First-principles data

We ran DFT (r2SCAN) on CaLa2S4 (space group I-42d) and found that its unit cell volume is 660.2 Å³ and its number of formula units Z is 4.
We ran GFN1-xTB (tight binding) on hexagonal PbTe (space group P63/mmc, no. 194) and found that its unit cell volume (Z = 2) is 120.5 Å³ and its volume per atom is 30.13 Å³.
We ran DFT (r2SCAN) on rhombohedral LaNb6Sn5 (space group R-3m, no. 166) and found that its unit cell volume (hexagonal axes, Z = 6) is 1542 Å³.
We ran DFT (PBE) on monoclinic CaPb2TeO6 (space group P21/c, no. 14) and found that its unit-cell volume (20 atoms) is 298.4 Å³ and its volume per atom is 14.92 Å³.